{"compound": "Y3Ge5", "space_group": "Fdd2", "method": "r²SCAN", "spread of the superconducting gap over the Fermi surface in r2SCAN [%]": 64, "coherence length without defects in r2SCAN [nm]": 55, "London penetration depth without defects in r2SCAN [nm]": 101, "product of λ and the phonons' mean square energy in r2SCAN [meV²]": 171, "logarithmic mean energy of the phonons that couple in r2SCAN [meV]": 10.8}